ordered Mg0.5Hg0.5Te (I-42d), wavelength: 355, thickness: 2000, diameter: 80, bias: 5, gap: HSE06, bands: semilocal | HSE06, with r2SCAN's spin-orbit correction | theoretical energy gap of the photodiode's absorbing layer 1.31 eV
Y16O21N2 (P1), wavelength: 266, thickness: 1000, diameter: 30, bias: 2, gap: HSE06, bands: semilocal | HSE06, with r2SCAN's spin-orbit correction | theoretical energy gap of the photodiode's absorbing layer 3.16 eV
PdTeI2 (P-1) | HSE06, with r2SCAN's spin-orbit correction | theoretical energy gap of the photodiode's absorbing layer 0.50 eV